Simulation summary

C9H10AgNO2 in P2_1, (011) slab, outermost layer half a plane of H, subsurface H, from the bulk band edges by DFT-HSE06 → surface EA 1.04 eV
copper cadmium gallium telluride (CuCd2GaTe4) in I-42m, (110) slab, outermost layer Cd2Te2, subsurface CuGaTe2, from the bulk band edges by DFT-HSE06 → surface EA 4.07 eV
copper oxide (Cu2O) in Cmcm, (110) slab, outermost layer Cu, subsurface O, from the bulk band edges by DFT-r2SCAN → surface EA 4.96 eV; vs expt.: Cu2O (cuprite, Pn-3m): surface electron affinity = 3.1 eV (300 K, approximate)
silver cadmium gallium sulfide (AgCd2GaS4) in I-42m, (001) slab, outermost layer half a plane of Cd, subsurface 2 S, from the bulk band edges by DFT-HSE06 → surface EA 3.93 eV
strontium indium phosphide (Sr3InP3) in Pnma, (001) slab, outermost layer Sr, subsurface Sr and P, from the bulk band edges by DFT-HSE06 → surface EA 1.12 eV
wurtzite CdO, (11-20) slab, d_slab = 3.6 Å by HSEsol → surface EA 4.48 eV
BaGe7P12 in R-3, (10-11) slab, outermost layer Ba, subsurface Ge, from the bulk band edges by DFT-HSE06 → surface EA 2.08 eV
B2 SrS, (111) slab, outermost layer half a plane of S, subsurface Sr, from the bulk band edges by DFT-r2SCAN → surface EA 2.30 eV
yttrium selenide (Y2Se3) in Fddd, (001) slab, d_slab = 6.0 Å by SG4 → surface EA 3.15 eV
titanium sulfide (TiS3) in P2_1/m, (10-1) slab, outermost layer half a plane of S, subsurface Ti, half a plane of S and S, from the bulk band edges by r2SCAN+rVV10 → surface EA 4.88 eV
SeO2 in P42/mbc, (201) surface, ending in O over Se, from the bulk band edges by DFT-HSE06 → surface EA 3.31 eV
double perovskite Cs2NaYCl6, (100) slab, outermost layer half a plane of Cs2Cl2, subsurface NaYCl4, from the bulk band edges by DFT-HSE06 → surface EA 0.54 eV
Sr3SiCl2 in Immm, (100) surface, 12.2 Å film by DFT (LDA) → surface EA 2.72 eV
barium zinc oxide (BaZnO2) in Cmcm, (100) slab, outermost layer BaZnO2, subsurface BaZnO2, from the bulk band edges by DFT-HSE06 → surface EA 1.06 eV
magnesium mercury telluride (MgHgTe2) in R3m, (01-18) slab, outermost layer HgTe (out of MgHgTe2), subsurface MgHgTe2, from the bulk band edges by DFT-HSE06 → surface EA 4.78 eV
Zr3GeO8 in I-42m, (001) slab, outermost layer 2 O, subsurface 2 Zr, from the bulk band edges by DFT-r2SCAN → surface EA 3.40 eV